crystal & symmetry & functional & result \\
\hline
Ga₅CoO₉ & P3̄ & r2SCAN meta-GGA & unit-cell volume 283.8 Å³; number of atoms in the cell 30; volume per atom 9.460 Å³ \\
Zn₃MgSeTe₃ & Amm2 & HSE06 hybrid DFT & unit cell volume 457.7 Å³; number of atoms in the cell 16 \\
La₃GeS₂ & Immm & DFT (PBEsol) & unit cell volume 314.7 Å³; number of atoms in the cell 12 \\
CuLi₂I₃ & Cmc2₁ & r2SCAN meta-GGA & volume of the unit cell (Z = 4) 742.8 Å³ \\
Sn₂Ni & Fm3̄m & r2SCAN meta-GGA & unit cell volume (12 atoms) 240.8 Å³; volume per atom 20.07 Å³ \\
HfCa₃Sr₃O₈ & C2/m & DFT (PBEsol) & unit cell volume 471.2 Å³; number of formula units Z 2; volume per atom 15.71 Å³ \\
wurtzite magnesium telluride & - & r2SCAN meta-GGA & unit-cell volume 135.2 Å³; number of formula units Z 2 \\
Pb2HfTiO6 & Pmm2 & DFT (PBE) & unit cell volume 140.3 Å³; number of formula units Z 1; volume per atom 14.03 Å³ \\
CoRh₄Ir₅ & P4/mmm & DFT (PBEsol) & unit-cell volume 134.6 Å³; number of formula units Z 1 \\
Cd₃MgS₂Se₂ & R3m & DFT (PBEsol) & unit cell volume (hexagonal axes, 24 atoms) 620.4 Å³ \\
Ta₂LiNaO₆ & R32 & DFT (PBE) & unit cell volume (hexagonal axes) 347.2 Å³; number of formula units Z 3 \\
InSc₄N₅ & I4/mmm & PET-OMAD-S (machine-learned potential) & volume of the unit cell (20 atoms) 228.9 Å³; volume per atom 11.44 Å³ \\
ZnBa₂O₂Br₂ & C2/m & r²SCAN+D3(BJ)-ATM & unit cell volume 345.1 Å³; number of atoms in the cell 14; volume per atom 24.65 Å³ \\
Al₃Ba & I4₁/amd & r2SCAN meta-GGA & unit cell volume 837.8 Å³; number of formula units Z 8; volume per atom 26.18 Å³ \\
Ni₃Y₂CaSb₃ & P3m1 & DFT (PBE) & unit cell volume 196.1 Å³; number of formula units Z 1 \\
Rh₄ZrMg₃ & P4/mmm & r²SCAN+rVV10 & unit-cell volume (8 atoms) 122.1 Å³ \\
Al₅W & R32 & HISS & unit cell volume (hexagonal axes, 18 atoms) 270.4 Å³ \\
antimony(III) telluride (Sb₂Te₃) & Fdd2 & SevenNet-0 (machine-learned potential) & unit cell volume (Z = 8) 1433 Å³; volume per atom 35.82 Å³ \\
Co₅RuTa₂ & Cmmm & HSE06 hybrid DFT & unit cell volume (Z = 2) 193.2 Å³; volume per atom 12.07 Å³ \\
CuIr & P6̄m2 & DFT (PBEsol) & unit cell volume (2 atoms) 26.09 Å³ \\
EuRh3B & Pm-3m & r2SCAN meta-GGA & unit cell volume 75.00 Å³; number of formula units Z 1 \\
ScTh₂La & P4/mmm & r2SCAN meta-GGA & unit cell volume (Z = 1) 126.0 Å³ \\
Ga₄InP₅ & Cm & HSE06 hybrid DFT & conventional cell volume 426.8 Å³; number of formula units Z 2; volume per atom 21.34 Å³ \\
AlHfC & P3 & r2SCAN meta-GGA & unit cell volume (Z = 24) 1004 Å³; volume per atom 13.95 Å³ \\
TiW₂GeSi₅ & I4mm & DFT (PBEsol) & unit cell volume 247.9 Å³; number of atoms in the cell 18 \\
Ge2Si & Imm2 & GFN1-xTB (tight binding) & conventional cell volume (12 atoms) 282.4 Å³; volume per atom 23.53 Å³ \\
Al₄SrBaO₈ & Imm2 & r2SCAN meta-GGA & unit cell volume 387.0 Å³; number of atoms in the cell 28 \\
cubic rubidium hexabromotellurate & - & DFT (PBE) & cell volume (36 atoms) 1364 Å³ \\
HgAg₂GeTe₄ & I4̄2m & HSE06 hybrid DFT & unit-cell volume 517.1 Å³; number of formula units Z 2 \\
Nb₂HfN & P4/nmm & PET-OMat-S (machine-learned potential) & unit cell volume (Z = 2) 122.4 Å³ \\
Ni3Ga4O6F6 & I-43m & PBE+U & unit-cell volume (Z = 2) 548.3 Å³; volume per atom 14.43 Å³ \\
RuTiGe & P6̄m2 & DFT-LDA & volume of the conventional unit cell 43.45 Å³; number of formula units Z 1 \\